| Formula | Symmetry | Method | Result |
|---|---|---|---|
| monoclinic PtS₆SbV | P2/m | HSE06+D3 | unit cell volume (Z = 4) 688.0 Å³ |
| rhombohedral Co₃GePdSi₃ | R3 | r²SCAN-L | unit cell volume (hexagonal axes, Z = 3) 286.9 Å³ |
| tetragonal MnNi₆Pt | P4/mmm | MACE-MPA-0 (machine-learned potential) | unit cell volume 94.53 Å³; number of formula units Z 1; volume per atom 11.82 Å³ |
| tetragonal La₃Si₂ | P4/mbm | BEEF-vdW | unit cell volume (10 atoms) 279.9 Å³ |
| rhombohedral HfO₃Zn | R3̄ | SevenNet-l3i5 (machine-learned potential) | unit cell volume (hexagonal axes, 30 atoms) 357.6 Å³ |
| BeBON | R3m | PBE | unit cell volume (hexagonal axes) 77.40 Å³; number of atoms in the cell 12; volume per atom 6.450 Å³ |
| Cd2V2O7 | P-1 | r2SCAN | unit cell volume 281.6 Å³; number of formula units Z 2; volume per atom 12.80 Å³ |
| tetragonal HfRu₂Sb₂ | I4/mmm | HSE06 | unit cell volume (Z = 2) 194.5 Å³ |
| tetragonal CSi₅Y₈ | I4̄ | PBEsol | unit cell volume (28 atoms) 626.0 Å³ |
| monoclinic C₂MgN₄Zn | P2/m | HSE06 | unit cell volume 86.67 Å³; number of formula units Z 1 |
| Zr2TiC3 | P-3m1 | rev-vdW-DF2 | unit cell volume (6 atoms) 72.66 Å³; volume per atom 12.11 Å³ |
| TaNb2N3 | Amm2 | PBEsol | unit cell volume 127.8 Å³; number of atoms in the cell 12 |
| trigonal GaInSb₂ | P3m1 | LDA | unit cell volume 121.3 Å³; number of formula units Z 1; volume per atom 30.33 Å³ |
| AgInGeTe2S2 | C2 | PBEsol | unit cell volume (Z = 2) 391.5 Å³; volume per atom 27.97 Å³ |
| tetragonal FLiSeSr | P4/nmm | HSE06 | unit cell volume (8 atoms) 152.8 Å³; volume per atom 19.10 Å³ |
| orthorhombic FeIn₂RuSc₂ | Amm2 | HSE06 | unit cell volume (12 atoms) 212.3 Å³ |
| rhombohedral ordered Hg₀.₇₅Zn₀.₂₅S₀.₂₅Te₀.₇₅ | R3m | r2SCAN | unit cell volume (hexagonal axes, 24 atoms) 746.7 Å³ |
| monoclinic ordered Sr₀.₅Ca₀.₅Si₀.₅Ge₀.₅N | Pm | PBEsol | unit cell volume (12 atoms) 195.2 Å³; volume per atom 16.27 Å³ |
| tetragonal CoLaPdSb₂ | P4/nmm | r2SCAN | unit cell volume (10 atoms) 210.4 Å³; volume per atom 21.04 Å³ |
| GeSiN2O | Cm | PET-OMAD-S (machine-learned potential) | unit cell volume (Z = 2) 129.5 Å³ |
| orthorhombic CrF₇MgTl₂ | Ima2 | PBE+U | unit cell volume (44 atoms) 699.6 Å³ |
| CsCl-type caesium iodide | Pm3̄m | PET-OMAD-S (machine-learned potential) | unit cell volume (2 atoms) 91.24 Å³ |
| tetragonal AlLa₂Te | P4/mmm | r²SCAN+rVV10 | unit cell volume 133.3 Å³; number of atoms in the cell 4 |
| rhombohedral Cl₆KNa₂Y | R3 | r2SCAN | unit cell volume (hexagonal axes, 30 atoms) 837.9 Å³ |